Ag$_{2}$S$_{4}$SiSr (space group I222, #23) was studied in r2SCAN+rVV10, where its density equals 4.43 g/cm³, its energy above competing phases equals -14 meV/atom and its cohesive energy equals 4.20 eV/atom. Experiment gives Ag2S4SiSr (tetragonal, I-42m) a density of 4.379 g/cm³ (X-ray density).
CuPt-ordered Ga$_{0.5}$Al$_{0.5}$As was studied in DFT (r2SCAN), where its density equals 4.485 g/cm³, its mean distance to the nearest neighbour equals 2.455 Å, its lattice constant a equals 4.012 Å, its lattice constant c equals 19.65 Å and its shortest distance from Ga to another atom equals 2.458 Å.
Within r2SCAN+rVV10, SiTe$_{3}$V (space group P$\bar{1}$, #2) is found to have a density of 5.56 g/cm³.
Ta5Ge (space group C2/m) was studied in DFT (r2SCAN), where its density equals 15.40 g/cm³, its energy above competing phases equals 187 meV/atom, its cohesive energy equals 7.31 eV/atom and its states at Fermi level equals 0.73 per eV per atom.
Within DFT (r2SCAN), amorphous Fe41B23Co23Zr13 (remark: a learned potential made the glass) is found to have a density of 7.359 g/cm³ and a formation energy of -0.088 eV/atom.
Within DFT (r2SCAN), ordered Ga$_{0.6}$Al$_{0.4}$N (space group Cmc2$_{1}$, #36) is found to have a density of 5.04 g/cm³, an energy above competing phases of 2 meV/atom and a cohesive energy of 5.01 eV/atom.
Within r2SCAN+rVV10, KH2PO2 (space group C2/c) is found to have a density of 2.14 g/cm³, an energy above competing phases of 38 meV/atom and a cohesive energy of 3.94 eV/atom.
GeO$_{4}$U (space group I4$_{1}$/amd, #141) was studied in r2SCAN+U, where its density equals 7.57 g/cm³ and its energy above competing phases equals -3 meV/atom.
AlNZn (space group R3m, #160) (spin-paired calculation) was studied in DFT (r2SCAN), where its density equals 4.73 g/cm³, its cohesive energy equals 4.16 eV/atom and its states at Fermi level equals 0.159 per eV per atom.
BeCd$_{2}$HgTe$_{4}$ (space group I$\bar{4}$, #82) was studied in r2SCAN+rVV10, where its density equals 6.32 g/cm³, its energy above competing phases equals 17 meV/atom and its cohesive energy equals 2.56 eV/atom.
Within DFT (r2SCAN), C$_{2}$Hf$_{3}$N$_{2}$Nb (space group P4/mmm, #123) is found to have a density of 12.02 g/cm³, a mean distance to the nearest neighbour of 2.258 Å, a lattice constant a of 3.209 Å, a lattice constant c of 9.133 Å and a mean distance from the Nb site to its 6 nearest neighbours of 2.277 Å.
ScSnNbO6 (space group Pbca) was studied in DFT (r2SCAN), where its density equals 5.21 g/cm³ and its cohesive energy equals 6.23 eV/atom.
Within DFT (r2SCAN), Mg$_{2}$SnZr (space group P4/mmm, #123) is found to have a density of 5.07 g/cm³, an energy above competing phases of 13 meV/atom, a cohesive energy of 3.40 eV/atom and a states at Fermi level of 0.38 per eV per atom.
Within r2SCAN+U, Ge$_{2}$NiO$_{6}$ (space group P4$_{2}$/mnm, #136) is found to have a density of 6.08 g/cm³.
Within r2SCAN+rVV10, Al$_{3}$Bi$_{4}$Ta$_{3}$ (space group C2/m, #12) is found to have a density of 10.05 g/cm³, an energy above competing phases of 91 meV/atom, a cohesive energy of 4.75 eV/atom and a states at Fermi level of 0.37 per eV per atom.
Within DFT (r2SCAN), amorphous ZrY (atomic ratio Zr:Y = 61:39) (remark: a learned potential made the glass; some cells are partly ordered) is found to have a density of 5.57 g/cm³.
Within DFT (r2SCAN), amorphous FeBP (atomic ratio Fe:B:P = 65:16:19) (remark: a learned potential made the glass) is found to have a density of 6.759 g/cm³, a mean coordination of 11.41, a mean bond length of 2.456 Å and a formation energy of -0.093 eV/atom.
Within r2SCAN+rVV10, amorphous In$_{23.9}$Ga$_{11.4}$Sn$_{3.9}$O$_{60.8}$ (remark: a learned potential made the glass) is found to have a density of 6.413 g/cm³, a Young's modulus of 111.151 GPa, a mean coordination of the cations of 5.343, a mean bond length of 2.081 Å and a formation energy of -1.838 eV/atom.
Within DFT (r2SCAN), B$_{2}$InLuO$_{6}$ (space group R$\bar{3}$, #148) is found to have a density of 6.184 g/cm³, a mean distance to the nearest neighbour of 1.545 Å, a lattice constant a of 4.887 Å, a lattice constant c of 15.87 Å and a mean distance from the In site to its 6 nearest neighbours of 2.177 Å.
Within DFT (r2SCAN), Ga$_{4}$Pt$_{3}$Sr$_{2}$Zn (space group P$\bar{4}$m2, #115) is found to have a density of 9.23 g/cm³.
Sc3PdCu8 (space group R-3m) was studied in DFT (r2SCAN), where its density equals 7.17 g/cm³, its energy above competing phases equals 57 meV/atom, its cohesive energy equals 4.21 eV/atom and its states at Fermi level equals 0.66 per eV per atom.
AsCrSe$_{4}$Zr$_{2}$ (space group C2/m, #12) was studied in r2SCAN+rVV10, where its density equals 5.69 g/cm³, its energy above competing phases equals 63 meV/atom, its cohesive energy equals 4.91 eV/atom and its states at Fermi level equals 0.02 per eV per atom.
In$_{2}$LuSn (space group P4/mmm, #123) was studied in DFT (r2SCAN), where its density equals 8.96 g/cm³, its energy above competing phases equals 26 meV/atom, its cohesive energy equals 3.48 eV/atom and its states at Fermi level equals 0.43 per eV per atom.
Cr$_{2}$O$_{5}$V (space group P2$_{1}$/c, #14) was studied in r2SCAN+U, where its density equals 5.00 g/cm³ and its energy above competing phases equals 26 meV/atom.